[PBE+U] EuSb2S4 (Pnma): unit cell volume = 690.5 Å³, number of atoms in the cell = 28, volume per atom = 24.66 Å³
[MACE-MPA-0 (machine-learned potential)] CrNa2Se4Ti (P2/m): unit cell volume (Z = 1) = 172.0 Å³
[DFT-r2SCAN] HfLa2O5 (Pnma): unit cell volume (Z = 4) = 524.5 Å³
[DFT-PBE] double perovskite Ba2LuNbO6: unit cell volume (Z = 4) = 602.6 Å³
[r2SCAN+D3(BJ)] CdCl8Zn3 (R-3m): unit cell volume (hexagonal axes, 36 atoms) = 788.5 Å³, volume per atom = 21.90 Å³
[GFN1-xTB (tight binding)] zinc-blende GeSi (F-43m): unit cell volume = 185.1 Å³, number of formula units Z = 4
[r2SCAN+U] Cu3GaKNi3O28P8 (P2): unit cell volume (44 atoms) = 479.2 Å³
[PET-MAD-S 1.6 (machine-learned potential)] AgAuSb2Sn2 (Pca2_1): unit cell volume (24 atoms) = 617.4 Å³, volume per atom = 25.72 Å³